## NaAsTe2 [R3m]
TPSS results
unit cell volume (hexagonal axes, Z = 3): 353.0 Å³

## rhombohedral Cr2NiO6Sc [R3]
DFT-r2SCAN results
unit cell volume (hexagonal axes, 30 atoms): 299.7 Å³

## NbPt3 [P21/m]
B3LYP results
unit cell volume: 259.7 Å³
number of formula units Z: 4

## tetragonal PtS4Sn [P-4m2]
DFT-r2SCAN results
unit cell volume (Z = 4): 529.2 Å³
volume per atom: 22.05 Å³